[HSE06] TiPtAu2 in P4/mmm (remark: another spin order may be lower): magnetic moment = 1.79 μB/formula unit
[HSE06] AlPO4 in Cmcm: net moment = 0.00 μB/formula unit